crystal; symmetry; functional; conventional cell volume [Å³]; number of atoms in the cell
Zr3Ca2O8; C2/m, monoclinic; SevenNet-l3i5 (machine-learned potential); 383.7; 26